[r2SCAN+rVV10 with dielectric-dependent hybrid r2SCAN band edges] tetragonal CuInSe2(110)/chalcopyrite MgGeAs2(110) stack (remark: not checked against measurements): valence-band edge of CuInSe2 above that of MgGeAs2 = 0.05 eV, conduction-band edge of CuInSe2 above that of MgGeAs2 = -0.85 eV
[perturbation theory (r2SCAN)] InSnAsSe (R3m), temperature: 300, bands: hse06, carriers: electrons, doping: 19: electronic dielectric constant supplied to AMSET = 10.1